CsHgAsS3 in P21/c, at 300 K by r2SCAN+rVV10 => cubic forces at classical thermal displacements percent of harmonic 22, four phonon percent of heat carrying phonons scattering 16, tunnelling percent of conductivity 24
InIrSe3 in R-3, electrons by r2SCAN with spin–orbit coupling (remark: The undoped crystal's own electrons and holes change the coefficient by 10 μV/K or more up to 10¹⁹ per cm³ at 600 K and up to 10¹⁹ at 900 K, and the second set's often at heavier doping and lower temperature too. Those values hang on the gap, and on giving electrons and holes the same relaxation time. r2SCAN usually makes a gap too narrow. HSE06 gives these bands a gap of 0.73 eV) => Seebeck coefficient at 900 K (doping 1e+18 per cm³) -123 μV/K, Seebeck coefficient at 900 K (doping 1e+19 per cm³) -143 μV/K, Seebeck coefficient at 900 K (doping 1e+20 per cm³) -153 μV/K, Seebeck coefficient at 900 K (doping 1e+21 per cm³) -110 μV/K
cubic Hf1 Rh1 in Pm3̄m by rVV10 => net magnetic moment 0.00 μB/atom
orthorhombic Ca1 Ni10 Ta1 in Pmmm by r2SCAN meta-GGA => states at Fermi level with spin-orbit coupling 0.77 per eV per atom, cohesive energy with spin-orbit coupling 4.65 eV/atom
orthorhombic Ge1 Ho1 Ru1 in Pnma by r2SCAN meta-GGA => mean Bader charge (Ho) 1.53 e, mean Bader charge (Ru) -1.00 e, mean Bader charge (Ge) -0.52 e
Y3Sc3RhSi2 in P-62m by DFT-LDA (remark: doubtful: it includes the strain energy of another functional's geometry) => formation energy -0.68 eV/atom
ZrIn in P4/mmm by r2SCAN meta-GGA => electrons per atom (filled shells, Zr 4d) 3.1, band centre from the Fermi level (filled shells, Zr 4d) -1.57 eV, electrons per atom (filled shells, In 5s) 1.1, band centre from the Fermi level (filled shells, In 5s) -6.16 eV, electrons per atom (filled shells, In 5p) 2.3, band centre from the Fermi level (filled shells, In 5p) -2.78 eV
rhombohedral silver hexafluorotantalate (AgTaF₆) in R3̄m by CAM-B3LYP+SOC => theoretical smallest direct gap 8.904 eV
tetragonal Cd2 O1 Te1 in I4̄2d by r2SCAN meta-GGA => mean Bader basin volume (Cd) 20.3 Å³, mean Bader basin volume (O) 15.0 Å³, mean Bader basin volume (Te) 39.7 Å³
tetragonal Hf1 Ir2 La1 Sc1 in I4̄m2 by r2SCAN meta-GGA => shear modulus 9.6 GPa, Young's modulus 28.1 GPa, Poisson ratio 0.46, density 11.2 g/cm³, hydrostatic bulk modulus 123 GPa, universal anisotropy index 16
monoclinic C1 Co2 La1 Sn2 Y1 in Cm by r2SCAN meta-GGA => mean interband ε2 from 800 to 2500 nm 22
orthorhombic Al5 Mg1 Pt2 in Immm by r2SCAN meta-GGA => nearest neighbours (Pt–Al) 2.45 Å, nearest neighbours (Mg–Pt) 2.88 Å
trigonal C5 Nb1 Si4 in P3m1 by MACE-MPA-0 (machine-learned potential) (remark: doubtful: the cell is unstable against strain in DFT) => elastic constant C44 80.84 GPa, Poisson's ratio (Hill average) 0.274, longitudinal speed of sound in a polycrystal 9.277 km/s, transverse speed of sound in a polycrystal 5.178 km/s, elastic Debye temperature 763.6 K
hexagonal C1 Nb1 Si1 Zr1 in P6̄m2, with the lattice vectors of ZrNbAlC by PBEsol+DMFT => largest lasting moment of a d shell in the paramagnet 0.099 μB, largest instantaneous moment of a d shell 1.698 μB, mass enhancement of the quasiparticles 1.050
L12 TiCo₃ in Pm3̄m, -1.2% isotropic strain within the (111) plane by MEAM (force field) => energy relative to the unstrained cell 4.066 meV/atom, mean in-plane stress, positive in tension -4.749 GPa
cubic Ir1 Mn1 V2 in F4̄3m by r2SCAN meta-GGA => mean Bader basin volume (V) 10.6 Å³, mean Bader basin volume (Mn) 11.2 Å³, mean Bader basin volume (Ir) 22.2 Å³
Ca2Hf7O16 in R-3, Nb on Hf's site, site 3a at 0 0 0 by r2SCAN with HSE06 band edges (remark: further charges may be stable) => unpaired electrons (charge +1) 0.00, unpaired electrons (charge 0) 1, unpaired electrons (charge -3) 0.00
orthorhombic C₆H₈N₄ in Pna2₁ by r2SCAN+rVV10 => electrons per atom (filled shells, C 2p) 2.5, band centre from the valence band top (filled shells, C 2p) -5.73 eV, electrons per atom (filled shells, H 1s) 0.5, band centre from the valence band top (filled shells, H 1s) -7.37 eV, electrons per atom (filled shells, N 2p) 4.0, band centre from the valence band top (filled shells, N 2p) -5.07 eV
cubic Fe5 Mg1 in F4̄3m by r2SCAN meta-GGA => colour CIELAB (L*) 79, colour CIELAB (a*) -1, colour CIELAB (b*) 1, colour CIELAB (C*) 1
rock-salt hafnium carbide in Fm3̄m, F_C, 12.5% F substitution by DFT-LDA => density of states within about 0.4 eV of the Fermi level 0.228 states/eV per atom
cation-ordered wurtzite Zn₃WN₄, Wᵢ, chemical potentials set by the host's decomposition products by r2SCAN with HSE06 band edges => formation energy with Fermi level in mid gap 6.64 eV
hexagonal tantalum nitride (TaN) in P6̄2m, (101̄0) surface, a half-occupied layer of TaN termination above Ta by r2SCAN meta-GGA => mean surface energy 3.30 J/m², mean tensile surface stress averaged over directions 1.7 N/m
C(0001) (P6₃/mmc) on AlInAs₂(100) (P4̄m2) [zincblende (110)], lattice match 2 by r2SCAN+rVV10 (remark: this method failed a lab check: work of separation) => work of separation 0.248 J/m²
hexagonal P1 Rh1 Ta1 in P6̄2m by vdW-DF3-opt1 (remark: doubtful: it includes the strain energy of another functional's geometry) => formation energy -0.80 eV/atom
monoclinic K1 P2 S7 Sm1 in P2₁/c by HSE06 hybrid DFT (remark: 4f levels left out) => theoretical band gap 3.75 eV
alpha-cadmium chromate, holes by r2SCAN with spin–orbit coupling => highest power factor over relaxation time (with a coefficient of at least 100 microvolt per K, 300 K) 5.4 ×10¹⁰ W/(m K² s)
Ti₃B₄(001) (Immm) on InGaSb₂(100) (P4̄m2) [zincblende (110)] by r2SCAN+rVV10 (remark: this method failed a lab check: work of separation) => work of separation 1.99 J/m²
orthorhombic Al2 B2 Cr3 in Cmmm by r2SCAN meta-GGA => theoretical band gap 0.00 eV
tetragonal Br2 Cl2 Mg1 Rb2 in I4/mmm by r2SCAN+SOC => mean electron effective mass 0.38 m_e
orthorhombic As3 Ba1 Cu1 Hf1 in Cmcm by r2SCAN meta-GGA => reflectance (450 nm) 37 %, reflectance (550 nm) 35 %, reflectance (633 nm) 39 %, reflectance (650 nm) 40 %
Ti4CoCu in P4/mmm, -0.5% biaxial strain in the (110) plane by SCAN+rVV10 => theoretical band gap 0.00 eV
hexagonal Cr1 Mn3 O8 in P6₃mc, calculated at 300 K by r2SCAN+U => median free path (heat carriers) 89 nm, median speed (heat carriers) 4.0 km/s, median lifetime (heat carriers) 21 ps